Computed values

At the PET-OMAD-S (machine-learned potential) level, Rb4IF3 [Pm-3m] (remark: doubtful: the cell and its end members may not have kept one structure) shows a mixing energy relative to RbI and RbF in the Fm-3m structure of 259.7 meV atom⁻¹.